Crystal  Space group  Case  Method  Result
Ga₃AlNP₃  Pmm2  at the lattice parameters of Ga₃AlNAs₃  HSEsol  calculated band-gap energy 1.2 eV
Li-Pd-Sn compound LiPd₂Sn  Fm-3m  -  HSE06  DOS within ~0.2 eV of EF 0.322 states/eV per atom; average vF 10.76 10⁵ m/s
K2BiInBr6  R3  -  r2SCAN shifted to the HSE06 gap + SOC  calculated absorption onset energy minus bandgap 0.07 eV; absorption threshold for vertical transitions at α = 10 μm⁻¹ 1.93 eV; linear absorption coefficient (direct transitions, 589 nm) 17 per μm; photovoltaic efficiency limit of a 0.5 μm film from direct optical transitions 30.2 %
Zn₃Te₂Se(101)  Cc  -  r2SCAN+rVV10  specific surface energy 0.5 J/m²
Tl₂P₂S₆  Immm  conduction electrons  HSE06 + SOC  S (300 K, doping 1e+18 cm⁻³) -601 μV/K; S (300 K, doping 1e+19 cm⁻³) -404 μV/K; S (300 K, doping 1e+20 cm⁻³) -216 μV/K; S (300 K, doping 1e+21 cm⁻³) -67 μV/K
cesium rubidium sodium sulfide CsRbNa₂S₂  P4mm  Pb at the Na position (Pb_{Na}), 1-in-8 replacement  r2SCAN+rVV10  substitutional energy 3.0 eV
Pt7Sn3  C2/m  -  r2SCAN  Fermi-level density of states g(EF) in the presence of SOC 0.26 per eV per atom
Cu₂Al₂TeS₃  C2  -  r2SCAN  √⟨u_a²⟩ of Cu at 298 K 0.120 Å; root-mean-square displacement of copper atoms along b at 298 K 0.127 Å; Cu c-axis RMS displacement at 298 K 0.125 Å; √⟨u_a²⟩ of Al at 298 K 0.091 Å; root-mean-square displacement of aluminum atoms along b at 298 K 0.092 Å; Al c-axis RMS displacement at 298 K 0.096 Å
Th3P4-type hafnium(IV) nitride  -  -  HSE06  high-frequency dielectric constant 9.24; index of refraction 3.04; birefringence 0.000; normal-incidence reflectivity from ε∞ 0.255; clamped-ion polarisability 13.2 Å³ per formula unit
Sr-Cu-In compound Sr₂CuIn₃  Fmmm  -  r2SCAN  enthalpy of formation -0.4 eV/atom
MnPS  Pmn21  -  r2SCAN  calculated band-gap energy 0.0 eV
La-Co-Sn compound LaCo₄Sn₆  I-42m  -  r2SCAN  g(EF) 0.47 per eV per atom